Calculated properties

NdBiO4 [P2/c]; r2SCAN; average Nd Bader charge: 2.28 e; average Bi Bader charge: 2.55 e; average O Bader charge: -1.21 e
AgGd2 [I4/mmm, tetragonal]; r2SCAN; principal EFG component V_zz at the Gd site: 1.07 ×10²¹ V/m²; Gd quadrupolar asymmetry parameter η_Q: 0.00; absolute value of the nuclear quadrupole coupling constant of gadolinium: 32.8 MHz; position of the highest-frequency peak in the gadolinium NQR spectrum: 16.4 MHz; principal EFG component V_zz at the Ag site: -3.97 ×10²¹ V/m²; Ag quadrupolar asymmetry parameter η_Q: 0.00
half-Heusler NiYbSb; r2SCAN+rVV10; formation energy from the elements: -0.8 eV per atom
ScRbPH [P6_3mc, hexagonal]; PET-OMAD-S+D3(BJ) (machine-learned potential); average volume per atom: 24 Å^3/atom
niobium germanium carbide MAX phase(10-12) [P6_3/mmc, hexagonal]; r2SCAN+rVV10; work function φ: 3.8 eV
CdSb2Se4 [C2/m, monoclinic]; r2SCAN+rVV10; energy above the ground-state hull: 25 meV/atom; cohesive energy of the solid: 2.92 eV per atom; mass density: 5.61 g cm⁻³; energy of formation including the spin-orbit interaction: -0.382 eV per atom
Fd-3m ZnGa2O4(110) on Pnma CaZrO3(001); r2SCAN+rVV10 with HSE06 band edges; band offset VBM(film) − VBM(substrate): -0.11 eV; band offset CBM(film) − CBM(substrate): -1.32 eV
Sr2ScGaS5 [Cmc21], N on S's site, site 4a at 0 0.05 0.64; r2SCAN with HSE06 band edges; E_ZPL (electron capture, initial charge 0): 2.02 eV; Franck–Condon relaxation energy on electron trapping by the 0 charge state: 0.74 eV; average phonon energy for electron capture in charge state 0: 35 meV; Huang–Rhys factor (lower bound) for electron capture in the 0 charge state: 21.3; classical barrier height E_b for radiationless electron capture at defect charge 0: 0.55 eV; peak emission energy E_em for electron capture at charge 0 (if radiative): 1.28 eV